First-principles data

Formula	Symmetry	Theory	Result
Si$_{4}$TeSe$_{7}$	P2	r2SCAN	unit cell volume (12 atoms) 330.5 Å³; volume per atom 27.54 Å³
Li$_{2}$Ca$_{3}$Rh$_{7}$	R-3m	r2SCAN	unit cell volume (hexagonal axes) 610.9 Å³; number of formula units Z 3
LiSrAlF$_{6}$	P-31c	r2SCAN+rVV10	cell volume V 225.0 Å³; number of atoms in the cell 18; volume per atom 12.50 Å³
NaSb	P2$_{1}$/c	optB88-vdW	cell volume V (Z = 8) 480.6 Å³
Er$_{6}$MnTe$_{2}$	P-62m	r2SCAN+rVV10	unit cell volume 233.6 Å³; number of formula units Z 1
YAu$_{3}$O$_{3}$	R-3c	r2SCAN	cell volume V (hexagonal axes) 692.6 Å³; number of formula units Z 6
Al$_{3}$InP$_{4}$	Amm2	PBE	unit cell volume 354.0 Å³; number of formula units Z 2; volume per atom 22.12 Å³
Y$_{5}$Si$_{2}$Bi$_{2}$	Cmce	r2SCAN+rVV10	unit cell volume 958.7 Å³; number of formula units Z 4
Sr$_{2}$N$_{2}$H	C2/c	PET-OMat-S (machine-learned potential)	unit-cell volume (Z = 4) 365.8 Å³
MgZnPb$_{2}$As$_{4}$	I-4	MACE-MPA-0 (machine-learned potential)	cell volume (16 atoms) 455.5 Å³
Cs$_{2}$CaTeS	Ima2	LDA	unit cell volume 805.5 Å³; number of formula units Z 4
Mg$_{2}$HgO$_{3}$	C2/m	r2SCAN	volume of the unit cell (Z = 2) 141.4 Å³
Sr$_{2}$ScBiO$_{6}$	R-3	HSE06	unit-cell volume (hexagonal axes, Z = 3) 411.6 Å³; volume per atom 13.72 Å³
B3N2As	I-4m2	SCAN	conventional cell volume (12 atoms) 97.84 Å³
NbCoRuAl	F-43m	r2SCAN	unit cell volume (Z = 4) 223.7 Å³; volume per atom 13.98 Å³
SnGeTe$_{2}$	Cm	PBEsol	volume of the unit cell (8 atoms) 228.7 Å³; volume per atom 28.58 Å³